DFT results

formula	symmetry	functional	result
Na7Co2O6	C2/c	RPBE	cell volume V (60 atoms) 931.2 Å³; volume per atom 15.52 Å³
TiAl3-type TaNi₃	-	DFT-PBEsol	cell volume V 95.22 Å³; number of formula units Z 2; volume per atom 11.90 Å³
Hf₂TaAu	P4/mmm	optPBE-vdW	cell volume V (4 atoms) 79.79 Å³; volume per atom 19.95 Å³
LaIr₃Al₂	P6/mmm	DFT-PBE	cell volume V (6 atoms) 107.0 Å³
Ge₃As₂Sb	C2/m	HSE06+D3	cell volume V 608.9 Å³; number of atoms in the cell 24
Sc₂YAl₂N₅	R3m	DFT-HSE06	cell volume V (hexagonal axes, Z = 3) 320.6 Å³
PdGeS₂Se	C2/m	rev-vdW-DF2	cell volume V (Z = 4) 449.5 Å³; volume per atom 22.47 Å³
TaMoW2Se8	Pmm2	r2SCAN+D3(BJ)	cell volume V 250.4 Å³; number of formula units Z 1; volume per atom 20.87 Å³